Calculated properties

| Formula | Symmetry | Functional | Result |
|---|---|---|---|
| Ba₈P₅Se | I4̄, #82 | r2SCAN+rVV10 | shear modulus 18.5 GPa; Young's modulus 47.5 GPa; Poisson ratio 0.29; density 4.78 g/cm³; hydrostatic bulk modulus 36.8 GPa; universal anisotropy index 0.40 |
| CoFe2N3 | Imm2 | r2SCAN meta-GGA | shear modulus 53 GPa; Young's modulus 141 GPa |
| YPt2B2C | I4/mmm | r2SCAN meta-GGA | shear modulus 89.3 GPa; Young's modulus 236 GPa; Poisson ratio 0.32; density 11 g/cm³; hydrostatic bulk modulus 216 GPa; universal anisotropy index 0.82 |
| Y2NiZnSi2 | Pmm2 | r2SCAN meta-GGA | shear modulus 61 GPa; Young's modulus 152 GPa |
| Hf₃NiIr₂Ga₂Al | Amm2, #38 | r2SCAN meta-GGA | shear modulus 89.6 GPa; Young's modulus 231 GPa; Poisson ratio 0.29; density 13 g/cm³; hydrostatic bulk modulus 179 GPa; universal anisotropy index 0.40 |
| Y2TiSnO7 | Imma | r2SCAN meta-GGA | shear modulus 106 GPa; Young's modulus 269 GPa; Poisson ratio 0.27; density 5.63 g/cm³; hydrostatic bulk modulus 193 GPa; universal anisotropy index 0.06 |
| CsLaTe₄ | P4/nbm, #125 | r2SCAN+rVV10 | shear modulus 15.5 GPa; Young's modulus 39.2 GPa; Poisson ratio 0.27; density 5.53 g/cm³; hydrostatic bulk modulus 27.1 GPa; universal anisotropy index 0.93 |
| Ni₈RuS₈ | Fm3̄m, #225 | r2SCAN meta-GGA | shear modulus 64.1 GPa; Young's modulus 167 GPa; Poisson ratio 0.30; density 5.59 g/cm³; hydrostatic bulk modulus 138 GPa; universal anisotropy index 0.11 |
| Bi₂MnO₆ | P312, #149 | r2SCAN meta-GGA | shear modulus 58 GPa; Young's modulus 153 GPa |
| CsGdSiS₄ | P2₁2₁2₁, #19 | r2SCAN meta-GGA | shear modulus 14 GPa; Young's modulus 34 GPa |
| Mg₂Pd₈As | P4/mmm, #123 | r2SCAN meta-GGA | shear modulus 49.8 GPa; Young's modulus 134 GPa; Poisson ratio 0.35; density 9.45 g/cm³; hydrostatic bulk modulus 146 GPa; universal anisotropy index 0.61 |
| IrCu₃ | Pnma, #62 | r2SCAN meta-GGA | shear modulus 70 GPa; Young's modulus 188 GPa |